Calculated properties

We ran GFN1-xTB (tight binding) on GaIn6N2As5 (R3m) and found that its unit cell volume (hexagonal axes) is 981.1 Å³ and its number of formula units Z is 3. We ran PET-OMat-S (machine-learned potential) on lead calcium titanium oxide (PbCaTi2O6) (P4/mmm) and found that its unit cell volume is 121.3 Å³ and its number of atoms in the cell is 10. When Ge9Si (I-4m2) is calculated with Tersoff (force field), the unit cell volume is 446.9 Å³ and the number of formula units Z is 2. When L12 scandium trialuminide is calculated with DFT (PBE), the unit cell volume (4 atoms) is 69.23 Å³ and the volume per atom is 17.31 Å³. When Na6Ni2O5 (P42/mnm) is calculated with PBE+U, the unit cell volume (Z = 2) is 396.5 Å³ and the volume per atom is 15.25 Å³. When W7Ir (Pm-3) is calculated with DFT-LDA, the unit cell volume (Z = 1) is 122.2 Å³. We ran r2SCAN meta-GGA on intermetallic Sc9HfIn2 (P4/mmm) and found that its unit cell volume is 281.8 Å³ and its number of formula units Z is 1. We ran r2SCAN meta-GGA on bismuth antimonide (R3m) and found that its unit cell volume (hexagonal axes) is 205.1 Å³ and its number of atoms in the cell is 6. We ran DFT (PBEsol) on rhombohedral Ir3Te8 and found that its unit cell volume (hexagonal axes) is 789.4 Å³ and its number of formula units Z is 3. We ran r2SCAN meta-GGA on intermetallic InPd2Cu (Fm-3m) and found that its unit cell volume is 244.5 Å³ and its number of atoms in the cell is 16. We ran SCAN+rVV10 on La2S2Se (Immm) and found that its unit cell volume is 329.2 Å³ and its number of formula units Z is 2. We ran r2SCAN+rVV10 on indium(III) selenide (R-3c) and found that its unit cell volume (hexagonal axes) is 765.0 Å³ and its number of formula units Z is 6.